First-principles data

Calculations on LaMg₂Sb₂ in P-3m1, #164 with r2SCAN+rVV10 yield an interband ε2 (0.5 eV) of 1.8, an interband ε2 (0.75 eV) of 3.8, an interband ε2 (1 eV) of 11, an interband ε2 (1.25 eV) of 3.6, an interband ε2 (1.5 eV) of 3.4 and an interband ε2 (2 eV) of 4.9.

With PBEsol+D3, we obtain for SrCdOSe in P63mc an electron effective mass of 0.17 electron masses.